Cu
functional: PBE
volume of the conventional unit cell: 47.95 Å³
number of atoms in the cell: 4

Ba4HfZr3O12 (Im-3m, #229)
functional: MACE-MPA-0 (machine-learned potential)
volume of the conventional unit cell: 611.3 Å³
number of atoms in the cell: 40